Q: What does PET-OMat-S (machine-learned potential) give for TiPtAg2 intermetallic (P21/m)?
A: The unit cell volume is 133.7 Å³ and the number of atoms in the cell is 8.

Task: estimate the r2SCAN+U result for Na2YVF8 (sodium yttrium vanadium fluoride) (Cmmm).
Answer: unit-cell volume (Z = 2) 336.2 Å³

Task: estimate the r2SCAN result for NiS (nickel sulfide) (F-43m).
Answer: conventional cell volume (Z = 4) 125.2 Å³

Q: What does MACE-MPA-0 (machine-learned potential) give for Nb6GaSn intermetallic (Pm-3)?
A: The unit cell volume is 146.2 Å³, the number of formula units Z is 1 and the volume per atom is 18.27 Å³.

Task: estimate the PBEsol result for L10 PdAu.
Answer: unit-cell volume (2 atoms) 31.41 Å³ and volume per atom 15.70 Å³

Q: What does LDA give for La4CoIn intermetallic (C2/m)?
A: The volume of the conventional unit cell (Z = 4) is 652.3 Å³.

Task: estimate the BEEF-vdW result for akimotoite (MgSiO3).
Answer: volume of the unit cell (hexagonal axes, 30 atoms) 273.0 Å³ and volume per atom 9.100 Å³

Q: What does r2SCAN+D3(BJ) give for K2PCl5 (I4mm)?
A: The unit cell volume (16 atoms) is 434.0 Å³.

Q: What does r2SCAN give for Ni2IrSn4 intermetallic (R-3m)?
A: The volume of the unit cell (hexagonal axes) is 398.4 Å³ and the number of atoms in the cell is 21.

Q: What does r2SCAN give for SnZrPtSTe4Se (Cm)?
A: The volume of the conventional unit cell (Z = 2) is 516.0 Å³.

Task: estimate the r2SCAN+rVV10 result for C30H36Br2N2O4 (P-1).
Answer: conventional cell volume 674.9 Å³, number of formula units Z 1 and volume per atom 9.120 Å³

Task: estimate the r2SCAN result for pyrite-type OsTe2.
Answer: unit-cell volume (Z = 4) 266.8 Å³

Task: estimate the PBEsol result for L12-ordered NiPt3 (remark: not the ground state).
Answer: unit cell volume (4 atoms) 56.05 Å³

Q: What does r2SCAN give for NbBS (P-3m1)?
A: The unit cell volume (6 atoms) is 87.90 Å³ and the volume per atom is 14.65 Å³.

Q: What does r2SCAN give for BeSnAs2 (beryllium tin arsenide) (P-4m2)?
A: The unit cell volume is 89.64 Å³, the number of formula units Z is 1 and the volume per atom is 22.41 Å³.

Task: estimate the PBE+D3 result for Ag3PO4 (P-43n).
Answer: volume of the conventional unit cell (Z = 2) 219.7 Å³ and volume per atom 13.73 Å³

Q: What does r2SCAN give for Cs3InF6 (cesium indium fluoride) (P21/c)?
A: The unit-cell volume (Z = 2) is 454.0 Å³.

Task: estimate the MACE-MPA-0 (machine-learned potential) result for In2TeSe (P4/mmm).
Answer: unit cell volume (4 atoms) 105.6 Å³

Q: What does r2SCAN give for Ta3Sb2 (R-3m)?
A: The volume of the unit cell (hexagonal axes) is 634.7 Å³ and the number of atoms in the cell is 30.

Q: What does PBEsol give for Mg4RuRhIrAu (P2/m)?
A: The unit cell volume (16 atoms) is 242.0 Å³.

Task: estimate the r2SCAN result for LaSnB12 (lanthanum tin boride) (Fm-3m).
Answer: cell volume (Z = 4) 580.7 Å³ and volume per atom 10.37 Å³

Task: estimate the PBE result for RbErFeSe3 (Cmcm).
Answer: cell volume V 689.8 Å³, number of atoms in the cell 24 and volume per atom 28.74 Å³

Task: estimate the r2SCAN result for CaCu5-type SrCu5.
Answer: cell volume 93.96 Å³, number of formula units Z 1 and volume per atom 15.66 Å³

Q: What does MACE-MPA-0 (machine-learned potential) give for FeCu3C6N6 (P-31m)?
A: The unit cell volume is 240.2 Å³ and the number of atoms in the cell is 16.